Within PBEsol+DMFT, a (1 0 0) slab of La₄CoBi₂ [No. 139] (thickness t = 7.4 Å) is found to have an electronic specific heat coefficient Cel/T of 24.388 mJ/(mol K²). Within PBEsol+DMFT, YVN₂ [No. 166] (in the unit cell of YTaN₂) is found to have an electronic specific heat coefficient Cel/T of 13.544 mJ/(mol K²). Within r²SCAN, Sr2Au3 [Cmcm] is found to have an energy above the convex hull of 10 meV/atom, a cohesive energy of 3.57 eV atom⁻¹, a total density of states (TDOS) at EF of 0.37 per eV per atom, a band-structure Sommerfeld coefficient γ_band of 4.40 mJ/(mol K²), a density of 9.30 g cm⁻³ and a formation energy with SOC of -0.787 eV atom⁻¹. Zr4C2AsS [P-6m2] was studied in r²SCAN, where its energy above the convex hull equals 24 meV/atom, its cohesive energy equals 6.82 eV atom⁻¹, its total density of states (TDOS) at EF equals 0.37 per eV per atom, its band-structure Sommerfeld coefficient γ_band equals 6.96 mJ/(mol K²) and its density equals 6.44 g cm⁻³. melt-quenched amorphous Al₀.₇₈Hf₀.₂₂O₁.₆₁ was studied in r2SCAN+rVV10 (remark: a learned potential made the glass), where its phonon entropy Sph (T = 300 K) equals 1.78 k_B per atom and its vibrational zero-point energy equals 85.4 meV/atom. Co₃SiTe₄ [No. 121] was studied in PBEsol+DMFT, where its electronic specific heat coefficient Cel/T equals 43.304 mJ/(mol K²). Within r²SCAN, BaRh₂Ga₅ [No. 71] is found to have an energy above the convex hull of 35 meV/atom, a cohesive energy of 3.99 eV atom⁻¹, a total density of states (TDOS) at EF of 0.42 per eV per atom, a band-structure Sommerfeld coefficient γ_band of 7.92 mJ/(mol K²) and a density of 7.26 g cm⁻³. La₃NiGa₂ [No. 62] was studied in r²SCAN, where its energy above the convex hull equals 23 meV/atom, its cohesive energy equals 4.23 eV atom⁻¹, its total density of states (TDOS) at EF equals 0.72 per eV per atom, its band-structure Sommerfeld coefficient γ_band equals 10.20 mJ/(mol K²) and its density equals 6.41 g cm⁻³. cubic perovskite BaNbO₃ was studied in PBEsol+DMFT, where its electronic specific heat coefficient Cel/T equals 4.540 mJ/(mol K²). Within r²SCAN, Au3In [Pmmn] is found to have an energy above the convex hull of 1 meV/atom, a cohesive energy of 3.31 eV atom⁻¹, a total density of states (TDOS) at EF of 0.31 per eV per atom, a band-structure Sommerfeld coefficient γ_band of 2.92 mJ/(mol K²), a density of 15.92 g cm⁻³ and a formation energy with SOC of -0.138 eV atom⁻¹. Within r2SCAN+rVV10, V4SiTe4 [Pbam] is found to have a phonon contribution to the entropy (T = 50 K) of 33.3 J/(mol K), a phonon contribution to the entropy (T = 100 K) of 98.1 J/(mol K), a phonon contribution to the entropy (T = 200 K) of 207.0 J/(mol K), a phonon contribution to the entropy (T = 298 K) of 284.4 J/(mol K), a phonon contribution to the entropy (T = 600 K) of 432.9 J/(mol K) and a phonon contribution to the entropy (T = 1000 K) of 546.3 J/(mol K). Within r²SCAN, La₂MgGa₄Al₃ [No. 115] is found to have an energy above the convex hull of 25 meV/atom, a cohesive energy of 3.70 eV atom⁻¹, a total density of states (TDOS) at EF of 0.34 per eV per atom, a band-structure Sommerfeld coefficient γ_band of 8.1 mJ/(mol K²) and a density of 5.22 g cm⁻³. Ba₃Sr₂LaTe₆ [No. 12] was studied in r2SCAN+rVV10, where its energy above the convex hull equals 20 meV/atom, its cohesive energy equals 4.51 eV atom⁻¹, its total density of states (TDOS) at EF equals 0.24 per eV per atom, its band-structure Sommerfeld coefficient γ_band equals 6.8 mJ/(mol K²), its density equals 5.29 g cm⁻³ and its formation energy with SOC equals -2.017 eV atom⁻¹. NiAs-type aluminium arsenide (AlAs) was studied in r²SCAN, where its specific heat (300 K) equals 0.469 J/(g K) and its molar electronic heat capacity Ce equals 0.2 J/(mol K). melt-quenched amorphous Mg₀.₃₈Al₀.₃₁Si₀.₃₁O₁.₄₆₅ was studied in r2SCAN+rVV10 (remark: a learned potential made the glass), where its phonon entropy Sph (T = 300 K) equals 1.74 k_B per atom and its vibrational zero-point energy equals 90.4 meV/atom. Co₂NiCu₂ [No. 12] was studied in PBEsol+DMFT, where its electronic specific heat coefficient Cel/T equals 84.25 mJ/(mol K²).